{"formula": "scandium thiophosphate", "sg": "P21/c", "case": "scheme: MBD-FI, parts: chains", "xc": "HSE06+TS (on r2SCAN+rVV10's structures)", "HSE06+TS chain binding energy [meV/Å]": 186}